Crystal, Space group, Theory, Unit cell volume (12 atoms) [Å³], Volume per atom [Å³]
LaSc₂Pd₉, #123, DFT-r2SCAN, 199.7, 16.64